{"formula": "KSn(C2O4)F", "sg": "P2_1/c", "xc": "r2SCAN+rVV10", "layer thickness between outermost nuclei [Å]": 5.47, "layer strain when freed [%]": 0.0, "layer spacing in the crystal [Å]": 7.12, "shortest contact between layers [Å]": 3.05}
{"formula": "ilmenite-type NiMnO3", "sg": "R-3", "case": "at 300 K", "xc": "r2SCAN+U", "cubic forces at classical thermal displacements percent of harmonic": 13, "four phonon percent of heat carrying phonons scattering": 3, "tunnelling percent of conductivity": 1}
{"formula": "TaNb2Rh", "sg": "Ama2", "xc": "r2SCAN", "interband ε2 (0.5 eV)": 97, "interband ε2 (0.75 eV)": 77, "interband ε2 (1 eV)": 58, "interband ε2 (1.25 eV)": 52, "interband ε2 (1.5 eV)": 53, "interband ε2 (2 eV)": 36}
{"formula": "InGaB2P4", "sg": "Amm2", "case": "neutral P-on-Ga antisite defect, 32 atoms/cell", "xc": "PBEsol", "density of states within about 0.4 eV of the Fermi level [states/eV per atom]": 0.156}
{"formula": "BaCa2P2", "sg": "P-3m1", "xc": "r2SCAN+rVV10", "rms displacement along one axis at 0 K (Ba) [Å]": 0.042, "rms displacement along one axis at 0 K (Ca) [Å]": 0.053, "rms displacement along one axis at 0 K (P) [Å]": 0.055}
{"formula": "NaCu2TaSe4", "sg": "P-42m", "xc": "r2SCAN+rVV10", "mean Bader charge (Na) [e]": 0.86, "mean Bader charge (Cu) [e]": 0.35, "mean Bader charge (Ta) [e]": 1.71, "mean Bader charge (Se) [e]": -0.81}
{"formula": "Sc2In3YN6", "sg": "C2/m", "xc": "r2SCAN", "lowest optical phonon at the zone centre (negative if imaginary) [cm⁻¹]": 106.0, "mean lattice thermal conductivity at 300 K [W/(m K)]": 8.107, "mean lattice thermal conductivity at 300 K with a single isotope of each element [W/(m K)]": 8.111}
{"formula": "amorphous Si64Y36 oxynitride with 6% N", "xc": "HSE06", "remark": "a learned potential made the glass", "calculated gap with tail states [eV]": 5.172}
{"formula": "Ag2SnGeS4", "sg": "Pmn21", "case": "electrons", "xc": "r2SCAN with spin–orbit coupling", "Seebeck coefficient at 600 K (doping 1e+18 per cm³) [μV/K]": -716, "Seebeck coefficient at 600 K (doping 1e+19 per cm³) [μV/K]": -518, "Seebeck coefficient at 600 K (doping 1e+20 per cm³) [μV/K]": -323, "Seebeck coefficient at 600 K (doping 1e+21 per cm³) [μV/K]": -144}
{"formula": "Sn3Pb3Si2", "sg": "P3m1", "case": "biaxially strained by +0.5% in the (0001) plane", "xc": "r2SCAN", "lowest optical phonon at the zone centre (negative if imaginary) [cm⁻¹]": 20.00}
{"formula": "InAl3As4", "sg": "P3m1", "case": "(11-20) surface, 8.2 Å film", "xc": "HSE06", "surface energy [J/m²]": 0.61}
{"formula": "Pb4Ti3TeO13", "sg": "R3m", "xc": "r2SCAN+U", "density [g/cm³]": 7.80, "energy above competing phases [meV/atom]": -15}
{"formula": "C2H3KN8O2", "sg": "P-1", "xc": "r2SCAN+rVV10", "elastic constant (C11) [GPa]": 37.8, "elastic constant (C12) [GPa]": 25.3, "elastic constant (C13) [GPa]": 22.4, "elastic constant (C22) [GPa]": 37.2, "elastic constant (C23) [GPa]": 11.5, "elastic constant (C33) [GPa]": 87.2}
{"formula": "BaZrGe3O9", "sg": "P-6c2", "xc": "r2SCAN shifted to the HSE06 gap", "refractive index at long wavelengths": 1.72, "electronic permittivity": 2.97, "refractive index at 589 nm": 1.75, "birefringence at long wavelengths": 0.012, "birefringence at 589 nm": 0.014, "Abbe number": 48}
{"formula": "Sc2CoPt", "sg": "Fm-3m", "xc": "r2SCAN with spin–orbit coupling", "orbital moments (spins along a, Sc) [μB]": -0.016, "orbital moments (spins along a, Co) [μB]": 0.040, "orbital moments (spins along a, Pt) [μB]": 0.036}
{"formula": "PZO", "sg": "Amm2", "case": "O vacancy, at (0.5, 0.23, 0.15), Wyckoff 4e, for the growth condition that minimizes the defect's E_f", "xc": "r2SCAN with HSE06 band edges", "remark": "further charges may be stable; By its imaginary polar vibration the perfect crystal would distort at 0 K, and these numbers are for the undistorted form", "formation energy with Fermi level in mid gap [eV]": 0.61}
{"formula": "La2Ga5Al3", "sg": "Ibam", "xc": "r2SCAN", "field gradient Vzz (La) [×10²¹ V/m²]": 2.38, "field gradient's asymmetry (La)": 0.16, "quadrupole coupling size (La) [MHz]": 11.9, "highest NQR line (La) [MHz]": 2.53}
{"formula": "Hf3TiO8", "sg": "P-1", "case": "interstitial H atom", "xc": "DD-RSH-CAM", "relaxation energy (hole capture at charge 0) [eV]": 1.16, "emission width at 300 K (hole capture at charge 0) [eV]": 0.72}
{"formula": "GaAs0.875P0.125/In0.3125Al0.6875As0.3125P0.6875 on GaAs(001)", "xc": "HSE06 with spin–orbit coupling", "hole barrier from the first layer into the second [eV]": 0.651, "calculated first layer's gap [eV]": 1.401, "calculated second layer's gap [eV]": 2.042}
{"formula": "NiPdGaAl", "sg": "F-43m", "xc": "r2SCAN", "volume [Å³ per atom]": 13.2}
{"formula": "TlSc3N2", "sg": "P63/mmc", "xc": "r2SCAN", "field gradient Vzz (Tl) [×10²¹ V/m²]": -71.8, "field gradient's asymmetry (Tl)": 0.00, "field gradient Vzz (N) [×10²¹ V/m²]": 0.30, "field gradient's asymmetry (N)": 0.00, "quadrupole coupling size (N) [MHz]": 0.150, "highest NQR line (N) [MHz]": 0.113}
{"formula": "Mg4Zn3", "sg": "R-3", "case": "Cu replacing Mg (next to 8 Mg and 6 Zn), 1 out of 16", "xc": "r2SCAN+rVV10+SOC", "substitution energy [eV]": -0.26}
{"formula": "Nb2PtTe6", "sg": "C2/m", "xc": "r2SCAN+D4", "bulk modulus [GPa]": 30}
{"formula": "MgZn3Te4", "sg": "Pm", "xc": "PBEsol", "formation energy [eV per atom]": -0.49}